Calculated properties

Calculations on monoclinic Y2WCrC3 (space group #8) with DFT (r2SCAN) yield a N(E_F) of 0.42 per eV per atom.
Calculations on BeCuGaS3 (space group Cm) with r²SCAN+SOC yield a V/N of 17 Å³ per atom.
With r²SCAN+rVV10, we obtain for trigonal Ti2PdBi (space group #164) a Fermi-level DOS projected onto Ti 3d orbitals (per eV per Ti atom) of 0.76, a Fermi-level DOS projected onto Pd 4d orbitals (per eV per Pd atom) of 0.17, a Fermi-level DOS projected onto Bi 6s orbitals (per eV per Bi atom) of 0.020 and a Fermi-level DOS projected onto Bi 6p orbitals (per eV per Bi atom) of 0.47.
With DFT (r2SCAN), we obtain for hexagonal NdCdGa (space group #189) an elastic constant C11 of 119 GPa, an elastic constant C12 of 37.3 GPa, an elastic constant C13 of 46.5 GPa, an elastic constant C33 of 116 GPa and an elastic constant C44 of 58.5 GPa.